DFT results

PET-OMat-S (machine-learned potential) gives ZrNbN [P4/nmm] a volume of the unit cell (Z = 2) of 87.60 Å³ and a volume per atom of 14.60 Å³.